First-principles data

Crystal; Space group; System; Theory; Remark; Result
V3Cr4Si; Pmmm; -; MACE-MPA-0 (machine-learned potential); -; bulk modulus K 221 GPa
Ga₃AgMg₄; Pmma; -; DFT-r2SCAN; -; "L* 91; colour parameter a* 3; CIE b* 5; chroma in the CIE L*a*b* colour space 6"
AlZn₂Fe₅; I4/mmm; -; DFT-r2SCAN; -; "absorption cross section per particle volume (C_abs/V) for a small sphere immersed in water, 400 to 700 nm 19 μm²/μm³; absorption cross section per particle volume (C_abs/V) for a small sphere immersed in water, 700 to 1350 nm 4.4 μm²/μm³"
BeSnAsP; Cc; -; DFT-r2SCAN; signs depend on the cell's orientation; "linear electrooptic coefficient r23 (electronic only) 1.25 pm/V; linear electrooptic coefficient r13 (electronic only) -1.23 pm/V; linear electrooptic coefficient r42 (electronic only) 1.33 pm/V; linear electrooptic coefficient r51 (electronic only) -1.30 pm/V; linear electrooptic coefficient r53 (electronic only) -0.05 pm/V; linear electrooptic coefficient r11 (electronic only) -0.44 pm/V"
GaPt₂Te₃; P-3m1; -; DFT-HSE06; -; calculated band gap E_g 0.0 eV
CsNaCdCl4; P21/m; -; r2SCAN + spin-orbit coupling; -; r²SCAN bandgap including SOC 4.48 eV
CuCaSF; P4/nmm; magnesium substitutional on copper (Mg_Cu), optimal growth conditions for forming the defect; r2SCAN with HSE06 band edges; further charges may be stable; "formation energy in the +1 charge state with the Fermi level at the valence band maximum 0.69 eV; formation energy in the -1 charge state with the Fermi level at the valence band maximum 6.17 eV"
Ba₃Ge₂Te₆; I4/mmm; -; r2SCAN+rVV10; -; "ħω_p (intraband, unscreened) 3.24 eV; smallest principal Drude plasma energy ħω_p 0.52 eV; lowest plasmon excitation energy 12.67 eV; α_s (opaque sample) 67 %; visible transmittance T_vis at a film thickness of 10 nm 67 %; hyperbolic bandwidth 0.72 eV"
GaCuNi₂; P4/mmm; -; DFT-r2SCAN; -; "ħω_p 4.14 eV; root-mean-square Fermi velocity 5.30 ×10⁵ m/s; λ × ρ_0 16.6 ×10⁻¹⁶ Ω m²; smallest intraband plasma frequency 3.54 eV; maximum plasma energy ħω_p 5.13 eV; resistivity–mean free path product along the best axis 11.6 ×10⁻¹⁶ Ω m²"
ZrSSe; R-3m; -; rVV10; -; frequency of the lowest Γ-point optical mode (negative values denote imaginary frequencies) 20.65 cm^-1
cubic BaSnO₃ (100)/cubic CdSe (110) interface; -; -; r2SCAN+rVV10; -; "interfacial work of separation 1.00 J m⁻²; minimum distance across the interface d_min 2.28 Å; interfacial dipole shift -1.10 eV"
Ca5Au4Al; P4/mmm; on the lattice of Ca5Au4In; DFT-r2SCAN; -; calculated band gap E_g 0.0 eV